HfBa₂O₄ (I4/mmm) | DFT-r2SCAN | computed least direct gap 4.04 eV